compound & symmetry & system & method & remark & result \\
\hline
Mn$_{4}$VTa$_{5}$ & P4/mmm & - & r²SCAN & - & electric field gradient V$_{zz}$ at V 2.00 ×10²¹ V/m²; η$_{Q}$(V) 0.00; V quadrupolar coupling constant C$_{Q}$ (absolute value) 2.52 MHz; highest ν$_{NQR}$(V) 0.540 MHz \\
MgBaF$_{4}$ & Cmc2$_{1}$ & (110) surface, terminated by F over Mg, from the bulk band edges & HSE & - & CBM depth below vacuum 0.29 eV \\
Zn$_{6}$Au$_{4}$Sr & P$\bar{6}$m2 & neutral zinc antisite on the gold site (8-fold site), 33-atom cell, from the pure elements & TM & doubtful: it includes the strain energy of another functional's geometry & defect formation energy 0.54 eV \\
C16H16O3 & P-1 & - & r²SCAN+rVV10 & - & CBM effective mass 9.50 m_0 \\